Calculated properties

ZnO [No. 136] by r2SCAN (remark: doubtful: two programs disagree under PBEsol) => mean electronic dielectric constant ε<sub>∞</sub> 4.202, long-wavelength index of refraction (isotropic average) 2.050 [lab value: ZnO (P63mc): electronic permittivity = 3.7 (optical frequencies); ZnO (zincite, P63mc): refractive index = 2]